We ran optB86b-vdW on BiAg3O3 (No. 161) and found that its magnetization M is 0.00 μ_B/atom.
When WV14Hf (No. 65) is calculated with r2SCAN, the magnetization M is 0.00 μ_B/atom.